Calculated properties

| Crystal | Space group | Functional | Volume of the conventional unit cell (Z = 1) [Å³] | Volume per atom [Å³] |
|---|---|---|---|---|
| AgSbCl₂I₂ | P3m1, No. 156 | PBE+D3(BJ) | 173.1 | 28.84 |